{"formula": "Sc4SiPS2", "case": "(100)-oriented film, thickness of about 10 Å, with substitution of the outermost Sc by Lu", "xc": "HSE", "work function [eV]": 3.4}
{"formula": "Fe3Be2Si3", "sg": "P4/mmm", "case": "(111) surface, no spin", "xc": "GGA-PBEsol", "work function [eV]": 4.7}
{"formula": "BiTb2O2 (101)", "sg": "I4/mmm", "case": "top layer half a plane of Bi, then O", "xc": "r²SCAN", "work function [eV]": 4.0}
{"formula": "Zr2CN (110)", "sg": "P4/mmm", "case": "top layer Zr2CN, then Zr2CN", "xc": "r²SCAN", "work function [eV]": 2.9}
{"formula": "Sc6SeS5 (131)", "sg": "C2/m", "xc": "r²SCAN", "work function [eV]": 2.7}
{"formula": "Co2Cu2In3Sb3 (11-20)", "sg": "P3m1", "case": "8.3 Å thick film", "xc": "GGA-PBEsol", "work function [eV]": 4.4}
{"formula": "Ba3IrO7", "sg": "P4/mbm", "case": "(001) surface, ending in 2 O over BaIrO2", "xc": "r²SCAN", "work function [eV]": 6.2}
{"formula": "Pd2MgLa2 (310)", "sg": "P4/mbm", "xc": "r²SCAN", "work function [eV]": 3.1}
{"formula": "Zn9Pd2Y3 (123)", "sg": "Immm", "xc": "r²SCAN", "work function [eV]": 3.9}
{"formula": "CoSc2SiGe (010)", "sg": "C2/m", "case": "7.9 Å thick film", "xc": "LDA", "work function [eV]": 4.2}
{"formula": "TiMoRu2", "sg": "Fm-3m", "case": "(221) surface", "xc": "GGA-PBEsol", "work function [eV]": 4.3}
{"formula": "ZnRhHf2", "case": "(110)-oriented film, thickness of about 9 Å, with substitution of the outermost Rh by Cu", "xc": "HSE", "work function [eV]": 4.3}
{"formula": "Pd2Mn (210)", "sg": "Pnma", "xc": "r²SCAN", "work function [eV]": 4.7}
{"formula": "USiS (100)", "sg": "P4/nmm", "case": "5.6 Å thick film", "xc": "GGA-PBEsol", "work function [eV]": 3.7}
{"formula": "V2Ta2C3 (100)", "sg": "C2/m", "case": "top layer Ta, then V", "xc": "r²SCAN", "work function [eV]": 4.9}
{"formula": "Al3Fe5MnW2Ti (116)", "sg": "I-4m2", "case": "NSP calculation", "xc": "r²SCAN", "work function [eV]": 4.7}
{"formula": "Ir5RhB4 (20-1)", "sg": "C2/m", "case": "top layer half a plane of Rh, then IrB", "xc": "r²SCAN", "work function [eV]": 4.8}
{"formula": "Al3VTi2 (110)", "sg": "Cmmm", "case": "top layer half a plane of V, then Al", "xc": "r²SCAN", "work function [eV]": 3.9}
{"formula": "ZnAgPtSc", "case": "(110)-oriented film, thickness of about 9 Å, with substitution of the outermost Ag by Au", "xc": "r²SCAN", "work function [eV]": 4.2}
{"formula": "Hg2Ca (0001)", "sg": "P6/mmm", "case": "top layer half a plane of Hg, then Ca", "xc": "r²SCAN", "work function [eV]": 3.7}
{"formula": "InGeTe2 (11-20)", "sg": "R-3m", "case": "8.5 Å thick film", "xc": "r²SCAN", "work function [eV]": 4.5}
{"formula": "Al4GdCa (100)", "sg": "F-43m", "xc": "r²SCAN", "work function [eV]": 3.1}
{"formula": "CoLaBN (100)", "sg": "P4/nmm", "case": "5.5 Å thick film", "xc": "GGA-PBEsol", "work function [eV]": 3.2}
{"formula": "half-Heusler IrZrAs (110)", "case": "12.9 Å thick film", "xc": "GGA-PBEsol", "work function [eV]": 3.9}
{"formula": "L21 GaTaCo2 (211)", "xc": "r²SCAN+rVV10", "work function [eV]": 4.1}
{"formula": "Pd2Ni13 (012)", "sg": "P-1", "xc": "r²SCAN", "work function [eV]": 4.7}
{"formula": "IrRhHfMg (100)", "sg": "F-43m", "case": "top layer half a plane of MgHf, then RhIr", "xc": "r²SCAN", "work function [eV]": 3.4}
{"formula": "AlIn2Sb3 (010)", "sg": "Pmmn", "case": "11.7 Å thick film", "xc": "r²SCAN", "work function [eV]": 4.2}
{"formula": "SnInPt3 (01-12)", "sg": "R-3m", "xc": "r²SCAN", "work function [eV]": 4.8}
{"formula": "RuZrAs (20-21)", "sg": "P-62m", "xc": "r²SCAN", "work function [eV]": 4.0}
{"formula": "Sr13Si14O (001)", "sg": "C2/m", "case": "top layer half a plane of SrO, then Si", "xc": "r²SCAN", "work function [eV]": 2.8}
{"formula": "RuFe4Nb (111)", "sg": "F-43m", "case": "top layer 3 Fe, then Nb", "xc": "r²SCAN", "work function [eV]": 4.4}